Computed values

Q: What does HSE give for HfTi3P4 [Pm-3m]?
A: The conventional cell volume is 127.6 Å³, the number of formula units Z is 1 and the volume per atom is 15.95 Å³.

Task: estimate the GGA-PBEsol result for ZrNiSi2 [Pmn21].
Answer: cell volume (8 atoms) 112.5 Å³ and volume per atom 14.06 Å³

Q: What does GAM give for MoIrCo5Al [Amm2]?
A: The cell volume V (16 atoms) is 189.6 Å³.

Q: What does MS0 give for AlInTe2 [I222]?
A: The unit cell volume is 480.3 Å³, the number of formula units Z is 4 and the volume per atom is 30.02 Å³.

Q: What does HSE give for MgBe4CdAs4 [R3m]?
A: The unit cell volume (hexagonal axes) is 512.4 Å³ and the number of formula units Z is 3.

Task: estimate the r2SCAN+rVV10 result for pucherite (bismuth vanadate).
Answer: cell volume 314.2 Å³ and number of atoms in the cell 24

Task: estimate the r²SCAN result for TaTiSi2P2 [P4mm].
Answer: volume of the conventional unit cell 89.22 Å³ and number of formula units Z 1

Task: estimate the r²SCAN result for NdNi2B2C [I4/mmm].
Answer: cell volume (12 atoms) 135.2 Å³